First-principles data

- CoGaMn (I4mm, tetragonal): r2SCAN volume of the conventional unit cell (Z = 2) 76.80 Å³
- NbO₅Ta (I4mm, tetragonal): PBE cell volume V 268.6 Å³, number of atoms in the cell 14
- CuAu-ordered AsGa₂P (P4̄m2, tetragonal): r2SCAN+rVV10 cell volume V 85.00 Å³, number of atoms in the cell 4, volume per atom 21.25 Å³
- Al₃Lu₂Pt (R3̄m, rhombohedral): r2SCAN unit cell volume (hexagonal axes) 330.1 Å³, number of atoms in the cell 18, volume per atom 18.34 Å³
- HgS₄SrTl₄ (R3̄m, rhombohedral): r2SCAN+rVV10 unit cell volume (hexagonal axes, Z = 3) 823.2 Å³
- Ga₄O₂₁P₆ (P2₁2₁2, orthorhombic): HSE06 unit-cell volume 741.5 Å³, number of atoms in the cell 62
- Al₆HfO₁₈Sr₇ (R3̄, rhombohedral): r2SCAN cell volume (hexagonal axes) 1345 Å³, number of atoms in the cell 96
- LBO (LiB3O5) (Pna21): vdW-DF-cx cell volume V 323.6 Å³, number of atoms in the cell 36
- C12H12Br2CuN2 (C2/c): r2SCAN+rVV10 cell volume 1210 Å³, number of atoms in the cell 116, volume per atom 10.43 Å³
- La2BiO2 (Cmce): r2SCAN unit cell volume 954.8 Å³, number of formula units Z 8
- CaN₂Zn₂ (P2/m, monoclinic): PET-OMat-S (machine-learned potential) volume of the conventional unit cell (5 atoms) 69.63 Å³, volume per atom 13.93 Å³
- zinc-blende CdS (F-43m): r2SCAN unit cell volume 203.6 Å³, number of atoms in the cell 8